Computed values

Ba6MgPbO2 in Fm-3m, +2% biaxial strain in the (001) plane by r2SCAN+rVV10 → density of states within about 0.2 eV of the Fermi energy 0.865 states/eV per atom, strain energy Es 4.185 meV atom⁻¹, avg. in-plane stress (+ = tension) 0.965 GPa
Zr-Au-Zn compound Zr3Au4Zn2 in C2/m, monoclinic by r2SCAN → μ0M 0.001 T, spin polarization at the Fermi level -3 %
lanthanum rhodium palladium boride La2Rh2Pd4B in P4/mmm, tetragonal by r2SCAN → Pd 4d orbital occupancy per atom 9.3, occupied Pd 4d band centre relative to EF -2.84 eV, B 2p orbital occupancy per atom 2.3, occupied B 2p band centre relative to EF -4.26 eV
Sr-Ag-Au-Ga compound Sr2AgAu4Ga3 in P-4m2, tetragonal by r2SCAN → Im ε_inter at ħω = 3 eV 5.1, Im ε_inter at ħω = 5 eV 5.6
barium platinum gold antimonide Ba2Pt3AuSb4 in P-4m2, tetragonal by r2SCAN+rVV10 → real dielectric function ε1(633 nm) -1.6, Im(ε) at 633 nm 12
lithium thallium gallium fluoride LiTl2GaF6 in P-3m1, trigonal by r2SCAN (remark: without LO-TO splitting) → top zone-centre optical mode 582 cm-1
Hf-Ti-Mn compound HfTi3Mn4 in P4/mmm, tetragonal by r2SCAN → total magnetic moment per atom 0.81 μ_B/atom
potassium copper oxide KCuO in I4/mmm, tetragonal, T = 300 K by r2SCAN → cutoff frequency for 50% of the phonon heat transport 45 cm-1, cutoff frequency for 90% of the phonon heat transport 107 cm-1
C12H13O9Rb in P-1, triclinic by r2SCAN+rVV10 → average QTAIM charge of Rb 0.92 e, average QTAIM charge of H 0.28 e, average QTAIM charge of C 0.57 e, average QTAIM charge of O -1.26 e
Si13C in I-4m2, tetragonal by PBEsol → minimum optical phonon frequency ω_min at the Γ point (imaginary modes negative) 82.29 cm-1
nickel oxide Ni5O7 in C2/m, monoclinic, temperature: 300 by Boltzmann equation in r2SCAN+U (remark: without scattering by spins) → κl,avg (300 K, phonon BTE, r2SCAN+U) 17.77 W/m-K, smallest eigenvalue of the κ_lat tensor (r2SCAN+U, T = 300 K) 9.35 W/m-K, ratio of the largest to the smallest principal lattice thermal conductivity at 300 K in r2SCAN with a Hubbard U correction 3.2
Ti-Ru-Rh-Ga compound TiRuRhGa in F-43m, cubic by r2SCAN + spin-orbit coupling (remark: The undoped crystal's own electrons and holes change the coefficient by 10 μV/K or more up to 10²⁰ per cm³ at 300 K, up to 10²⁰ at 600 K and up to 10²⁰ at 900 K, and the second set's often at heavier doping and lower temperature too. Those values, of which some even have their sign reversed, hang on the overlap, and on giving electrons and holes the same relaxation time. HSE06 gives these bands a gap of 0.09 eV) → 300 K conductivity-to-relaxation-time ratio (undoped) 25 ×10¹⁸ per Ω m s, 600 K conductivity-to-relaxation-time ratio (undoped) 33 ×10¹⁸ per Ω m s, 900 K conductivity-to-relaxation-time ratio (undoped) 43 ×10¹⁸ per Ω m s
VRuRh2 in P4/mmm by r2SCAN → V 3d contribution to N(EF) in states per eV per V atom 0.62, Ru 4d contribution to N(EF) in states per eV per Ru atom 1.15, Rh 4d contribution to N(EF) in states per eV per Rh atom 0.54
RbGdTeS in R3m by r2SCAN+rVV10 → EFG Vzz (Rb) -4.68 ×10²¹ V/m², EFG asymmetry parameter η at the Rb site 0.00, absolute value of eQV_zz/h at the rubidium nucleus 15.1 MHz, frequency of the uppermost Rb NQR line 7.56 MHz, EFG Vzz (Gd) 4.15 ×10²¹ V/m², EFG asymmetry parameter η at the Gd site 0.00
orthorhombic CaZrO3, chlorine substitutional on oxygen, multiplicity 4, Wyckoff letter c, fractional position 0.46, 0.25, 0.61 by r2SCAN with HSE06 band edges (remark: further charges may be stable) → ε(+1/0) − Ev 5.41 eV, Ec − ε(+1/0) 0.24 eV
CaPbHgO4 in P2/m by r2SCAN → EFG Vzz (Ca) -2.48 ×10²¹ V/m², EFG asymmetry parameter η at the Ca site 0.18, absolute value of eQV_zz/h at the calcium nucleus 2.45 MHz, frequency of the uppermost Ca NQR line 0.522 MHz
La-Y-Cu-Zn compound LaYCuZn in P4mm, tetragonal by r2SCAN → μ0M 0.020 T, spin polarization at the Fermi level 8 %
Hf-Nb-Bi compound Hf2NbBi in P4/mmm, tetragonal by r2SCAN → Hf 5d orbital occupancy per atom 3.0, occupied Hf 5d band centre relative to EF -1.89 eV, Nb 4d orbital occupancy per atom 4.4, occupied Nb 4d band centre relative to EF -1.48 eV, Bi 6s orbital occupancy per atom 1.5, occupied Bi 6s band centre relative to EF -11.98 eV
lithium barium tungsten oxide Li2BaW2O8 in C2/c, monoclinic by HSE06 → computed smallest direct band-gap energy Eg,dir 6.64 eV, computed energy gap including spin-orbit interaction 6.57 eV
nickel zinc germanide Ni15ZnGe4 in P4/mmm, tetragonal by r2SCAN → product of resistivity and electron mean free path along the least favourable axis 43.6 ×10⁻¹⁶ Ω m², spin polarisation of the current 22 %
vanadium manganese cobalt silicide VMnCo4Si2 in R-3m, rhombohedral by r2SCAN → compression modulus 232 GPa
BaCaSTe in P21/m, monoclinic by HSE06 → computed Eg 2.17 eV
Au-Cu compound AuCu5 in P-62m, hexagonal by HISS+SOC → V/N 13.0 Å³/atom
barium vanadium oxide BaV3O8 in P21/m, monoclinic, fluorine substitutional on oxygen (site 3 of 6), substitution level 1/32 by HSE12 (remark: doubtful) → computed widest band gap in the vicinity of the Fermi level 3.174 eV